{"formula": "BaPtS2", "sg": "Cmcm, No. 63", "xc": "r2SCAN with spin–orbit coupling", "remark": "The undoped crystal's own electrons and holes change the coefficient by 10 μV/K or more up to 10¹⁹ per cm³ at 300 K, up to 10²⁰ at 600 K and up to 10²⁰ at 900 K, and the second set's often at heavier doping and lower temperature too. Those values, of which some even have their sign reversed, hang on the gap, and on giving electrons and holes the same relaxation time. r2SCAN usually makes a gap too narrow. HSE06 gives these bands a gap of 0.92 eV", "intrinsic conductivity normalised by the relaxation time τ at room temperature [×10¹⁸ per Ω m s]": 0.071, "intrinsic conductivity normalised by the relaxation time τ at 600 K [×10¹⁸ per Ω m s]": 1.6, "intrinsic conductivity normalised by the relaxation time τ at 900 K [×10¹⁸ per Ω m s]": 5.7}
{"formula": "C40 CrSi2", "sg": "P6222", "xc": "r2SCAN with spin–orbit coupling", "remark": "The undoped crystal's own electrons and holes change the coefficient by 10 μV/K or more up to 10¹⁹ per cm³ at 600 K and up to 10²⁰ at 900 K, and the second set's often at heavier doping and lower temperature too. Those values hang on the gap, and on giving electrons and holes the same relaxation time. HSE06 gives these bands a gap of 1.37 eV", "intrinsic conductivity normalised by the relaxation time τ at room temperature [×10¹⁸ per Ω m s]": 7.5e-05, "intrinsic conductivity normalised by the relaxation time τ at 600 K [×10¹⁸ per Ω m s]": 0.051, "intrinsic conductivity normalised by the relaxation time τ at 900 K [×10¹⁸ per Ω m s]": 0.58}
{"formula": "Y3In3ZrSe8", "sg": "R-3m", "xc": "r2SCAN with spin–orbit coupling", "remark": "The undoped crystal's own electrons and holes change the coefficient by 10 μV/K or more up to 10¹⁸ per cm³ at 300 K, up to 10¹⁹ at 600 K and up to 10¹⁹ at 900 K, and the second set's often at heavier doping and lower temperature too. Those values hang on the gap, and on giving electrons and holes the same relaxation time. r2SCAN usually makes a gap too narrow. HSE06 gives these bands a gap of 0.48 eV", "intrinsic conductivity normalised by the relaxation time τ at room temperature [×10¹⁸ per Ω m s]": 0.031, "intrinsic conductivity normalised by the relaxation time τ at 600 K [×10¹⁸ per Ω m s]": 0.58, "intrinsic conductivity normalised by the relaxation time τ at 900 K [×10¹⁸ per Ω m s]": 1.9}
{"formula": "CsGa7", "sg": "R-3m, No. 166", "xc": "HSE06 with spin–orbit coupling", "intrinsic conductivity normalised by the relaxation time τ at room temperature [×10¹⁸ per Ω m s]": 130, "intrinsic conductivity normalised by the relaxation time τ at 600 K [×10¹⁸ per Ω m s]": 130, "intrinsic conductivity normalised by the relaxation time τ at 900 K [×10¹⁸ per Ω m s]": 120}
{"formula": "CaCdPb", "sg": "P-62m, No. 189", "xc": "HSE06 with spin–orbit coupling", "ratio of a-axis electrical conductivity to relaxation time at room temperature without doping [×10¹⁸ per Ω m s]": 110, "ratio of a-axis electrical conductivity to relaxation time at 600 K without doping [×10¹⁸ per Ω m s]": 110, "ratio of a-axis electrical conductivity to relaxation time at 900 K without doping [×10¹⁸ per Ω m s]": 110, "conductivity-to-relaxation-time ratio (undoped, c direction, 300 K) [×10¹⁸ per Ω m s]": 88, "conductivity-to-relaxation-time ratio (undoped, c direction, 600 K) [×10¹⁸ per Ω m s]": 91, "conductivity-to-relaxation-time ratio (undoped, c direction, 900 K) [×10¹⁸ per Ω m s]": 96}
{"formula": "La3TiAs5", "sg": "P63/mcm", "xc": "r2SCAN with spin–orbit coupling", "remark": "The undoped crystal's own electrons and holes change the coefficient by 10 μV/K or more up to 10²¹ per cm³ at 300 K, up to 10²¹ at 600 K and up to 10²¹ at 900 K, and the second set's often at heavier doping and lower temperature too. Those values hang on the overlap, and on giving electrons and holes the same relaxation time. r2SCAN can close a real gap. HSE06 gives these bands no gap", "intrinsic conductivity normalised by the relaxation time τ at room temperature [×10¹⁸ per Ω m s]": 200, "intrinsic conductivity normalised by the relaxation time τ at 600 K [×10¹⁸ per Ω m s]": 200, "intrinsic conductivity normalised by the relaxation time τ at 900 K [×10¹⁸ per Ω m s]": 200}
{"formula": "Sb4Se3", "sg": "R-3m, No. 166", "xc": "HSE06 with spin–orbit coupling", "intrinsic conductivity normalised by the relaxation time τ at room temperature [×10¹⁸ per Ω m s]": 24, "intrinsic conductivity normalised by the relaxation time τ at 600 K [×10¹⁸ per Ω m s]": 22, "intrinsic conductivity normalised by the relaxation time τ at 900 K [×10¹⁸ per Ω m s]": 22}
{"formula": "GeNb3S6", "sg": "P6_3/mcm, No. 193", "xc": "r2SCAN with spin–orbit coupling", "remark": "The undoped crystal's own electrons and holes change the coefficient by 10 μV/K or more up to 10²¹ per cm³ at 300 K, up to 10²¹ at 600 K and up to 10²¹ at 900 K, and the second set's often at heavier doping and lower temperature too. Those values hang on the overlap, and on giving electrons and holes the same relaxation time. r2SCAN can close a real gap. HSE06 gives these bands no gap", "ratio of a-axis electrical conductivity to relaxation time at room temperature without doping [×10¹⁸ per Ω m s]": 160, "ratio of a-axis electrical conductivity to relaxation time at 600 K without doping [×10¹⁸ per Ω m s]": 160, "ratio of a-axis electrical conductivity to relaxation time at 900 K without doping [×10¹⁸ per Ω m s]": 150, "conductivity-to-relaxation-time ratio (undoped, c direction, 300 K) [×10¹⁸ per Ω m s]": 9.0, "conductivity-to-relaxation-time ratio (undoped, c direction, 600 K) [×10¹⁸ per Ω m s]": 9.8, "conductivity-to-relaxation-time ratio (undoped, c direction, 900 K) [×10¹⁸ per Ω m s]": 11}
{"formula": "Si2BP", "sg": "I-42d, No. 122", "xc": "r2SCAN with spin–orbit coupling", "remark": "The undoped crystal's own electrons and holes change the coefficient by 10 μV/K or more up to 10¹⁸ per cm³ at 600 K and up to 10¹⁹ at 900 K, and the second set's often at heavier doping and lower temperature too. Those values hang on the gap, and on giving electrons and holes the same relaxation time. r2SCAN usually makes a gap too narrow. HSE06 gives these bands a gap of 0.93 eV", "intrinsic conductivity normalised by the relaxation time τ at room temperature [×10¹⁸ per Ω m s]": 6.8e-05, "intrinsic conductivity normalised by the relaxation time τ at 600 K [×10¹⁸ per Ω m s]": 0.042, "intrinsic conductivity normalised by the relaxation time τ at 900 K [×10¹⁸ per Ω m s]": 0.48}
{"formula": "wurtz-stannite Cu2MgSiSe4", "xc": "r2SCAN with spin–orbit coupling", "intrinsic conductivity normalised by the relaxation time τ at 900 K [×10¹⁸ per Ω m s]": 0.0015}
{"formula": "CaAuSb", "sg": "P6_3mc, No. 186", "xc": "r2SCAN with spin–orbit coupling", "remark": "The undoped crystal's own electrons and holes change the coefficient by 10 μV/K or more up to 10²⁰ per cm³ at 300 K, up to 10²⁰ at 600 K and up to 10²⁰ at 900 K, and the second set's often at heavier doping and lower temperature too. Those values, of which some even have their sign reversed, hang on the overlap, and on giving electrons and holes the same relaxation time. r2SCAN can close a real gap", "ratio of a-axis electrical conductivity to relaxation time at room temperature without doping [×10¹⁸ per Ω m s]": 23, "ratio of a-axis electrical conductivity to relaxation time at 600 K without doping [×10¹⁸ per Ω m s]": 28, "ratio of a-axis electrical conductivity to relaxation time at 900 K without doping [×10¹⁸ per Ω m s]": 33, "conductivity-to-relaxation-time ratio (undoped, c direction, 300 K) [×10¹⁸ per Ω m s]": 2.6, "conductivity-to-relaxation-time ratio (undoped, c direction, 600 K) [×10¹⁸ per Ω m s]": 3.2, "conductivity-to-relaxation-time ratio (undoped, c direction, 900 K) [×10¹⁸ per Ω m s]": 4.5}
{"formula": "IrAs3", "sg": "Im-3", "xc": "r2SCAN with spin–orbit coupling", "remark": "The undoped crystal's own electrons and holes change the coefficient by 10 μV/K or more up to 10¹⁸ per cm³ at 600 K and up to 10¹⁸ at 900 K, and the second set's often at heavier doping and lower temperature too. Those values hang on the gap, and on giving electrons and holes the same relaxation time. r2SCAN usually makes a gap too narrow. HSE06 gives these bands a gap of 0.78 eV", "intrinsic conductivity normalised by the relaxation time τ at room temperature [×10¹⁸ per Ω m s]": 0.00064, "intrinsic conductivity normalised by the relaxation time τ at 600 K [×10¹⁸ per Ω m s]": 0.11, "intrinsic conductivity normalised by the relaxation time τ at 900 K [×10¹⁸ per Ω m s]": 0.69}
{"formula": "Ca4SbPO", "sg": "I4mm", "xc": "HSE06 with spin–orbit coupling", "intrinsic conductivity normalised by the relaxation time τ at 900 K [×10¹⁸ per Ω m s]": 9.1e-05}
{"formula": "Ag3BiCd2O6", "sg": "C2/m, No. 12", "xc": "r2SCAN with spin–orbit coupling", "remark": "The undoped crystal's own electrons and holes change the coefficient by 10 μV/K or more up to 10²¹ per cm³ at 300 K, up to 10²¹ at 600 K and up to 10²¹ at 900 K, and the second set's often at heavier doping and lower temperature too. Those values, of which some even have their sign reversed, hang on the overlap, and on giving electrons and holes the same relaxation time. r2SCAN can close a real gap. HSE06 gives these bands a gap of 0.76 eV", "relaxation-time-normalized electrical conductivity of the undoped crystal along its most conductive axis at room temperature [×10¹⁸ per Ω m s]": 5.2, "relaxation-time-normalized electrical conductivity of the undoped crystal along its most conductive axis at 600 K [×10¹⁸ per Ω m s]": 9.8, "relaxation-time-normalized electrical conductivity of the undoped crystal along its most conductive axis at 900 K [×10¹⁸ per Ω m s]": 15, "undoped σ/τ along the second-best conducting axis at room temperature [×10¹⁸ per Ω m s]": 4.3, "undoped σ/τ along the second-best conducting axis at 600 K [×10¹⁸ per Ω m s]": 8.1, "undoped σ/τ along the second-best conducting axis at 900 K [×10¹⁸ per Ω m s]": 12}
{"formula": "ZrTe3", "sg": "P2_1/m, No. 11", "xc": "HSE06 with spin–orbit coupling", "relaxation-time-normalized electrical conductivity of the undoped crystal along its most conductive axis at room temperature [×10¹⁸ per Ω m s]": 580, "relaxation-time-normalized electrical conductivity of the undoped crystal along its most conductive axis at 600 K [×10¹⁸ per Ω m s]": 570, "relaxation-time-normalized electrical conductivity of the undoped crystal along its most conductive axis at 900 K [×10¹⁸ per Ω m s]": 570, "undoped σ/τ along the second-best conducting axis at room temperature [×10¹⁸ per Ω m s]": 100, "undoped σ/τ along the second-best conducting axis at 600 K [×10¹⁸ per Ω m s]": 100, "undoped σ/τ along the second-best conducting axis at 900 K [×10¹⁸ per Ω m s]": 100}
{"formula": "MgGaN", "sg": "P4/nmm, No. 129", "xc": "r2SCAN with spin–orbit coupling", "remark": "The undoped crystal's own electrons and holes change the coefficient by 10 μV/K or more up to 10²¹ per cm³ at 300 K, up to 10²¹ at 600 K and up to 10²¹ at 900 K, and the second set's often at heavier doping and lower temperature too. Those values, of which some even have their sign reversed, hang on the overlap, and on giving electrons and holes the same relaxation time. r2SCAN can close a real gap", "intrinsic conductivity normalised by the relaxation time τ at room temperature [×10¹⁸ per Ω m s]": 760, "intrinsic conductivity normalised by the relaxation time τ at 600 K [×10¹⁸ per Ω m s]": 760, "intrinsic conductivity normalised by the relaxation time τ at 900 K [×10¹⁸ per Ω m s]": 760}
{"formula": "1T-TiS2", "sg": "P-3m1", "xc": "HSE06 with spin–orbit coupling", "intrinsic conductivity normalised by the relaxation time τ at room temperature [×10¹⁸ per Ω m s]": 5.5e-05, "intrinsic conductivity normalised by the relaxation time τ at 600 K [×10¹⁸ per Ω m s]": 0.043, "intrinsic conductivity normalised by the relaxation time τ at 900 K [×10¹⁸ per Ω m s]": 0.53}
{"formula": "SrPt4As6", "sg": "C2/c, No. 15", "xc": "r2SCAN with spin–orbit coupling", "remark": "The undoped crystal's own electrons and holes change the coefficient by 10 μV/K or more up to 10¹⁹ per cm³ at 600 K and up to 10²⁰ at 900 K, and the second set's often at heavier doping and lower temperature too. Those values, of which some even have their sign reversed, hang on the gap, and on giving electrons and holes the same relaxation time. r2SCAN usually makes a gap too narrow. HSE06 gives these bands a gap of 0.49 eV", "intrinsic conductivity normalised by the relaxation time τ at room temperature [×10¹⁸ per Ω m s]": 0.0046, "intrinsic conductivity normalised by the relaxation time τ at 600 K [×10¹⁸ per Ω m s]": 0.32, "intrinsic conductivity normalised by the relaxation time τ at 900 K [×10¹⁸ per Ω m s]": 1.7}
{"formula": "Ca3Al2Ge2", "sg": "Immm, No. 71", "xc": "HSE06 with spin–orbit coupling", "ratio of a-axis electrical conductivity to relaxation time at room temperature without doping [×10¹⁸ per Ω m s]": 220, "ratio of a-axis electrical conductivity to relaxation time at 600 K without doping [×10¹⁸ per Ω m s]": 220, "ratio of a-axis electrical conductivity to relaxation time at 900 K without doping [×10¹⁸ per Ω m s]": 210, "undoped electrical conductivity over relaxation time along the b axis at room temperature [×10¹⁸ per Ω m s]": 230, "undoped electrical conductivity over relaxation time along the b axis at 600 K [×10¹⁸ per Ω m s]": 230, "undoped electrical conductivity over relaxation time along the b axis at 900 K [×10¹⁸ per Ω m s]": 230}